DFT results

1. SrRhAl4Si2 (P4/mmm), (101) surface: r2SCAN meta-GGA surface energy per unit area 1.15 J m⁻²
2. Nb₂Ge (I4/mcm, No. 140): r2SCAN meta-GGA cell length a 6.194 Å, lattice parameter c 5.327 Å
3. Sn0.762Cr0.238Se2 (P-3m1), random alloy: r2SCAN+rVV10 mean abs. μ_spin in Cr spheres 2.83 μB, mean abs. μ_spin in Se spheres 0.06 μB
4. HfTaCN(112̄0) surface (P3m1, No. 156), 9.3 Å thick film: HSE06 hybrid DFT density of states within about 0.2 eV of the Fermi energy 0.318 states/eV per atom
5. Bi₄Co₄Ga₄O₂₁ (P3̄, No. 147), NM calculation: r2SCAN+U+rVV10 calculated density 7.77 g/cm3
6. CuZn₃InS₅(021̄) surface (P1, No. 1), outermost layer CuZn₃InS₅, subsurface S, from the bulk band edges: HSE06 hybrid DFT E_vac − E_CBM 3.88 eV
7. chalcopyrite AgGaS₂ (I4̄2d, No. 122): r2SCANh (remark: of the electrons alone, at long wavelengths) refractive index 2.41, n_max − n_min 0.0575 [lab value: refractive index = 2.4 (chalcopyrite), size of the birefringence = 0.053 (single crystal, negative (ne < no))]
8. CaLa₂NbO₆ (R3̄, No. 148): r2SCAN meta-GGA m_h* (ab plane) 10 m_e, effective hole mass along the crystallographic c axis 1.8 m_e
9. V₂Al₅Ge₅ (Cmcm, No. 63): r2SCAN meta-GGA bare Drude plasma energy 2.60 eV, minimum unscreened plasma energy over polarizations 2.02 eV, first (lowest) plasmon energy 17.50 eV, absorptance averaged over the solar spectrum in the opaque limit 43 %, light transmittance τ_v of a 10 nm layer 14 %, width of the hyperbolic region 0.00 eV
10. Ce4Rh12Si (Im-3m): r2SCAN meta-GGA E_form -0.75 eV/atom
11. Sr2Pd3AuSi4 (P-4m2): r2SCAN meta-GGA bare Drude plasma energy 4.90 eV, first (lowest) plasmon energy 14.66 eV, quasi-static Q_LSPR (−ε_1/ε_2) at 633 nm 0.70, absorptance averaged over the solar spectrum in the opaque limit 38 %, light transmittance τ_v of a 10 nm layer 47 %, width of the hyperbolic region 0.00 eV
12. Pd2PtAu (R3m): r2SCAN meta-GGA μ_Pt 0.33 μB
13. In2TiCl5 (Cm): r2SCAN+U+rVV10 μ_Ti 0.81 μB
14. Ta₂NbB₄ (Immm, No. 71): r2SCAN meta-GGA dimensionless electron–phonon coupling λ_el-ph 0.354, mean free path l_e of conduction electrons at 300 K 11.86 nm
15. PtGeSe (Pca2₁, No. 29): r2SCAN meta-GGA E_form -0.62 eV/atom
16. Fe₂Ni₈B (Immm, No. 71): r2SCAN meta-GGA net magnetic moment μ 0.90 Bohr magnetons per atom